## Mg2Zn2TeSe3 (space group C2)
HSEsol results
static dielectric constant κ: 8.1

## strontium iron scandium oxide Sr3FeScO6 (space group No. 167)
r²SCAN+U and HSE06 results
static dielectric constant κ: 18.1

## barium tin fluoride BaSnF4 (space group No. 38), in the BaGeF4 lattice
SG4 results
static dielectric constant κ: 10.7

## BeZn4Se2Te3 (space group No. 8)
PBEsol results
remark: doubtful
static dielectric constant κ: 10.7

## KNdSiS4 (space group No. 4)
r²SCAN and r²SCAN+rVV10 results
static dielectric constant κ: 9.3

## Cd2Mg2SeS3 (space group No. 5)
PBEsol results
static dielectric constant κ: 8.2

## magnesium mercury oxide Mg3HgO4 (space group No. 44)
PBEsol results
remark: doubtful
static dielectric constant κ: 16.7

## zinc manganese iron oxide Zn3MnFe8O16 (space group No. 115)
r²SCAN+U, with HSE06's ε∞ results
static dielectric constant κ: 15.5

## cesium potassium hydride CsK4H5 (space group No. 12), under biaxial strain of -1.5% in the (001) plane, other dimensions fixed
r2SCAN results
static dielectric constant κ: 8.1

## Ba2Ca2Sb2O (space group No. 139)
r²SCAN and r²SCAN+rVV10 results
static dielectric constant κ: 19.6

## TiPoO4 (space group No. 4)
r²SCANh results
static dielectric constant κ: 35.1

## calcium cadmium phosphide CaCd2P2 (space group No. 164), under biaxial strain of +2% in the (0001) plane, other dimensions fixed
PBEsol results
remark: doubtful
static dielectric constant κ: 24.5